Computed values

r²SCAN run on LaYNiIr in Amm2, orthorhombic finished: elastic constant C11 = 115 GPa, elastic constant C12 = 76.7 GPa, elastic constant C13 = 77.8 GPa, elastic constant C22 = 110 GPa, elastic constant C23 = 54.0 GPa, elastic constant C33 = 114 GPa
r²SCAN run on ZnTiSb2O6 in P1, triclinic finished: elastic constant C11 = 135 GPa, elastic constant C12 = 19.4 GPa, elastic constant C13 = 51.0 GPa, elastic constant C22 = 155 GPa, elastic constant C23 = 53.5 GPa, elastic constant C33 = 85.6 GPa